First-principles data

Crystal; Symmetry; Functional; Energy of formation [eV per atom]
ZnFeGeO4; No. 91; r²SCAN+U; -1.77
TiTaV4; No. 216; r2SCAN; 0.00
Li2PdO3; C2/m; HSE06; -1.29
InScB2As4; No. 121; BEEF-vdW; -0.01
HfTiZn4Al6; No. 121; PET-MAD-S 1.6 (machine-learned potential); -0.14
Rb2CaMgSb2; P-4m2; PBEsol; -0.70
Sc2AsPO6; No. 160; optB88-vdW; -2.69
MnNi4; No. 87; revTPSS; -0.05
CaSO; No. 44; HSE06; -1.77
Mg6Pd2Pt; P-3m1; r2SCAN; -0.54
MgCd3S2Te2; No. 156; r2SCAN; -0.79
MnB4; P42/nmc; r2SCAN; 0.19